| Crystal | Space group | Method | Calculated offset of the lowest direct gap above the band gap from the TASK meta-GGA [eV] |
|---|---|---|---|
| Zn2TiON2 | Cmc21 | TASK | 0.00 |